{"formula": "Re3N", "sg": "P-6m2", "case": "gap: HSE06, wavelength: 365, period: 100, width: 30, height: 200", "xc": "r²SCAN+rVV10, with independent particles", "film refractive index at 365 nm": 4.40, "k_film(365 nm)": 2.67}
{"formula": "Zn3Ru8Te19", "sg": "Pmn21", "case": "gap: HSE06, wavelength: 365, period: 100, width: 30, height: 150", "xc": "r²SCAN+rVV10 with the gap of HSE06, with independent particles", "film refractive index at 365 nm": 4.11, "k_film(365 nm)": 2.39}